| formula | space group | method | result |
|---|---|---|---|
| SrPtSn$_2$Si | No. 107 | MS1 | volume of the conventional unit cell 232.3 Å³; number of atoms in the cell 10 |
| Y$_2$FeSi$_2$ | No. 12 | r2SCAN | volume of the conventional unit cell (Z = 4) 389.2 Å³ |